Simulation summary

Formula & Symmetry & Functional & Remark & Result \\
\hline
orthorhombic TiP$_2$S$_6$ & Fdd2, No. 43 & r2SCAN meta-GGA & - & unit cell volume 1896 Å³; number of atoms in the cell 72 \\
orthorhombic lanthanum lutetium bismuth oxide (LaLuBiO$_2$) & Imma, No. 74 & r2SCAN+rVV10 & - & volume of the unit cell (40 atoms) 843.6 Å³ \\
monoclinic lanthanum scandium yttrium oxide (LaScY$_2$O$_6$) & Cm, No. 8 & DFT (PBEsol) & - & volume of the unit cell (Z = 2) 267.9 Å³; volume per atom 13.39 Å³ \\
cubic bismuth iron oxide (Bi$_3$FeO) & Pm$\bar{3}$m, No. 221 & DFT (PBEsol) & not the ground state & unit cell volume 112.3 Å³; number of formula units Z 1; volume per atom 22.46 Å³ \\
MoSnO2 & P3m1 & DFT-LDA & - & volume of the unit cell (4 atoms) 51.40 Å³ \\
natisite-type Li$_2$TiGeO$_5$ & - & r2SCAN meta-GGA & - & cell volume 193.1 Å³; number of atoms in the cell 18 \\
orthorhombic BiSbO$_2$Br$_2$ & Imma, No. 74 & r2SCAN+D4 & - & unit cell volume 493.4 Å³; number of atoms in the cell 24 \\
hexagonal intermetallic Be$_5$Ti & P6/mmm, No. 191 & rSCAN & - & unit cell volume 56.13 Å³; number of atoms in the cell 6 \\
hexagonal titanium nickel germanide (TiNi$_6$Ge$_6$) & P6/mmm, No. 191 & MACE-MPA-0 (machine-learned potential) & - & unit cell volume 174.5 Å³; number of atoms in the cell 13 \\
HfZrO4 & Pmmn & DFT-LDA & - & cell volume V 128.0 Å³; number of atoms in the cell 12 \\
Cu (copper) & - & DFT-LDA & - & conventional cell volume 43.89 Å³; number of atoms in the cell 4; volume per atom 10.97 Å³ \\
cubic intermetallic Ca$_3$YIn$_4$ & Im$\bar{3}$m, No. 229 & r2SCAN meta-GGA & - & conventional cell volume 443.4 Å³; number of formula units Z 2 \\